First-principles data

| Formula | Symmetry | Case | Theory | Remark | Result |
|---|---|---|---|---|---|
| rhombohedral Tl₂SrSe₂O₈ | R3̄m | - | r2SCAN shifted to the HSE06 gap | - | E_onset (direct absorption, α = 1/μm) 5.45 eV; calculated energy difference ΔE (absorption onset minus band gap) 0.34 eV; E_onset (direct absorption, α = 10/μm) 5.66 eV; direct optical absorption coefficient α at λ = 589 nm 0.00 per μm; ideal solar cell efficiency η (thickness L = 0.5 μm, direct absorption) 0.0 % |
| trigonal Ge₃SiO₈ | P3₂21 | Ge self-interstitial (Geᵢ) | HSE06 | further charges may be stable | trap level E_t − E_v (4+/2+) 1.05 eV; trap depth E_c − E_t (4+/2+) 4.89 eV; trap level E_t − E_v (2+/0) 3.31 eV; trap depth E_c − E_t (2+/0) 2.63 eV |
| triclinic Mo₂Nb₃Ti₄ | P1̄ | - | PBEsol | - | E_f -0.04 eV atom⁻¹ |
| rhombohedral VTiO₃ | R3̄ | - | r2SCAN+U | - | max. phonon frequency 692 cm⁻¹; highest zone-center longitudinal optical phonon frequency 677 cm⁻¹; phonon band center 378 cm⁻¹; Debye temperature θ_D from the average phonon frequency 725 K; largest phonon DOS gap 18 cm⁻¹; zero-point energy 70.2 meV per atom |
| trigonal Al₃B₃P₄As₂ | P3m1 | - | MS2 | - | conduction-band effective mass 0.39 m0 |
| anti-bixbyite Mg₃P₂ | - | Si at the P position (Si_P), position 8a, x/a = 0, y/b = 0, z/c = 0 | r2SCAN with HSE06 band edges | - | trap level E_t − E_v (0/-) 1.00 eV; trap depth E_c − E_t (0/-) 1.24 eV |
| monoclinic In₃Cu₂Sr₂ | C2/m | - | r²SCAN | - | unscreened Drude plasma energy 4.34 eV; smallest eigenvalue of the unscreened plasma frequency tensor 3.49 eV; lowest plasmon energy ħω_pl 10.61 eV; localized surface plasmon resonance quality factor −ε_1/ε_2 at 633 nm 0.71; solar energy absorption of an opaque layer 37 %; T_lum (film thickness 10 nm) 32 % |
| CaRe2O8 | P-3 | - | r2SCAN0 | - | calculated bandgap 6.99 eV |